First-principles data

SCAN+rVV10 predicts that Ni6ZrHf2Sc3 in C2/m (remark: doubtful: it includes the strain energy of another functional's geometry) has an alloy formation enthalpy from the P4/mmm parent compounds ScZrNi2 and ScHfNi2 of -0.191 meV atom⁻¹.